{"formula": "Tl3Mn2Br3Cl4", "sg": "No. 71", "xc": "r²SCAN+U+rVV10", "mean electron effective mass [electron masses]": 0.58}
{"formula": "ordered YAs0.5P0.5", "sg": "No. 166", "xc": "r²SCAN", "nearest neighbours (Y–P) [Å]": 2.85, "nearest neighbours (Y–As) [Å]": 2.90}
{"formula": "ScTaO4", "sg": "Pnc2", "case": "N on O's site, site 4c at 0.34 0.74 0.56, in the growth that favours it most", "xc": "r²SCAN with HSE06 band edges", "remark": "further charges may be stable", "formation energy with Fermi level in mid gap [eV]": 1.64}
{"formula": "Pd2VTe4", "sg": "C2/m", "xc": "HSE", "calculated band gap [eV]": 0.00}
{"formula": "AgCuIn2S4", "sg": "No. 82", "case": "at 300 K", "xc": "r²SCAN", "lattice thermal conductivity [W/(m K)]": 2.5, "isotopically pure lattice thermal conductivity [W/(m K)]": 2.5, "lattice thermal conductivity in 100 nm grains [W/(m K)]": 1.4, "lattice thermal diffusivity [mm²/s]": 1.5, "isochoric heat capacity [MJ/(m³ K)]": 1.67, "heat capacity weighted anharmonic linewidth percent of frequency": 2.2}
{"formula": "Zn2Mn3O8", "sg": "No. 186", "xc": "r²SCAN+U shifted to the HSE06 gap", "onset of direct absorption at 1 per μm [eV]": 3.13, "calculated onset above band gap [eV]": 0.30, "onset of direct absorption at 10 per μm [eV]": 3.60, "direct absorption at 589 nm [per μm]": 0.00, "efficiency of an ideal solar cell 0.5 μm thick by direct absorption [%]": 3.1}
{"formula": "TiS", "sg": "No. 189", "xc": "r²SCAN", "remark": "without LO-TO splitting", "highest zone-center phonon frequency [cm⁻¹]": 441}
{"formula": "SnMgSe2", "sg": "No. 186", "xc": "HISS+SOC", "calculated smallest direct gap [eV]": 2.199}
{"formula": "Rb2ZrO3", "sg": "No. 63", "xc": "HSE", "calculated band gap [eV]": 5.09}
{"formula": "Cd6SeSTe4", "sg": "No. 5", "xc": "r²SCAN", "formation energy [eV per atom]": -0.52}
{"formula": "GeSeS3", "sg": "No. 166", "xc": "r²SCAN+rVV10", "formation energy [eV per atom]": 0.05}
{"formula": "tetradymite-type Bi2Te2Se", "case": "mobile electrons", "xc": "HSE06+SOC", "Seebeck coefficient at 600 K (doping 1e+18 per cm³) [μV/K]": -81, "Seebeck coefficient at 600 K (doping 1e+19 per cm³) [μV/K]": -200, "Seebeck coefficient at 600 K (doping 1e+20 per cm³) [μV/K]": -86}
{"formula": "Zr2IrPd", "sg": "No. 38", "xc": "r²SCAN", "states at the Fermi level [per eV per atom]": 0.80}
{"formula": "Ag(110) [Fm-3m] contact on BaTiO3(11-20) [R3m]", "xc": "r²SCAN+rVV10 with HSE06 band edges", "remark": "this method failed a lab check: a barrier's change between two metals on one substrate", "electron barrier [eV]": 0.237, "hole barrier [eV]": 3.43}
{"formula": "Ba7SiN6", "sg": "Pbcn", "xc": "r²SCAN", "electrons per atom (filled shells, Ba 5p)": 5.9, "band centre from the valence band top (filled shells, Ba 5p) [eV]": -12.65, "electrons per atom (filled shells, Si 3p)": 1.3, "band centre from the valence band top (filled shells, Si 3p) [eV]": -3.95, "electrons per atom (filled shells, N 2p)": 4.7, "band centre from the valence band top (filled shells, N 2p) [eV]": -1.19}
{"formula": "Cu2HgSnSe3S", "sg": "No. 8", "case": "p-type transport", "xc": "r²SCAN+SOC", "remark": "The undoped crystal's own electrons and holes change the coefficient by 10 μV/K or more up to 10¹⁹ per cm³ at 300 K, up to 10²⁰ at 600 K and up to 10²⁰ at 900 K, and the second set's often at heavier doping and lower temperature too. Those values, of which some even have their sign reversed, hang on the gap, and on giving electrons and holes the same relaxation time. r2SCAN can close a real gap. HSE06 gives these bands a gap of 0.40 eV", "Seebeck coefficient at 600 K (doping 1e+18 per cm³) [μV/K]": -48, "Seebeck coefficient at 600 K (doping 1e+19 per cm³) [μV/K]": -2, "Seebeck coefficient at 600 K (doping 1e+20 per cm³) [μV/K]": 209, "Seebeck coefficient at 600 K (doping 1e+21 per cm³) [μV/K]": 115}
{"formula": "Na4LiMnOF5", "sg": "No. 160", "xc": "r²SCAN+U", "largest atomic moment [μB]": 3.96, "magnetisation [T]": 0.00, "lead of parallel spins over the best other order [meV per magnetic atom]": -133}
{"formula": "C15H12N4S", "sg": "No. 2", "xc": "r²SCAN+rVV10", "electron density of states mass [m_e]": 7.9, "effective density of conduction states at 300 K [per cm³]": 5.6e+20, "distance to the next conduction band [eV]": 0.02, "hole mass [m_e]": 14, "hole density of states mass [m_e]": 10, "effective density of valence states at 300 K [per cm³]": 8.1e+20}
{"formula": "BaCu2HfS4", "sg": "I222", "case": "+1.2% uniaxial strain along [100]", "xc": "HSE", "calculated smallest direct gap [eV]": 2.508}
{"formula": "Cu7As", "sg": "No. 59", "xc": "r²SCAN+rVV10", "unscreened plasma energy of free electrons [eV]": 6.17, "least unscreened plasma energy over polarisations [eV]": 3.49, "lowest plasmon [eV]": 12.03, "plasmonic quality −ε1/ε2 at 633 nm": 1.2, "sunlight absorbed by an opaque piece [%]": 23, "daylight through a 10 nm film [%]": 35}
{"formula": "Cd4Cu", "sg": "I4/mmm", "case": "on the lattice of Au4Cu", "xc": "r²SCAN", "lowest optical phonon at the zone centre (negative if imaginary) [cm⁻¹]": 65.31}
{"formula": "ordered Bi2Se0.5S2.5", "sg": "No. 12", "case": "missing Se atom (v_{Se})", "xc": "r²SCAN+rVV10 with HSE06 band edges", "remark": "further charges may be stable", "zero phonon line (hole capture at charge +1) [eV]": 0.72, "relaxation energy (hole capture at charge +1) [eV]": 0.30, "mean phonon energy (hole capture at charge +1) [meV]": 16, "classical barrier to nonradiative capture (hole capture at charge +1) [eV]": 0.15, "emission peak if radiative (hole capture at charge +1) [eV]": 0.42, "emission width at 300 K (hole capture at charge +1) [eV]": 0.30}
{"formula": "CrRe2IrPd2", "sg": "No. 46", "xc": "r²SCAN", "largest atomic moment [μB]": 3.27, "magnetisation [T]": 0.00, "size of the spin polarisation at Fermi level [%]": 0.00, "lead of parallel spins over the best other order [meV per magnetic atom]": -458}
{"formula": "NaAsP2O7", "sg": "No. 1", "xc": "r²SCAN", "shear modulus [GPa]": 20, "Young's modulus [GPa]": 53}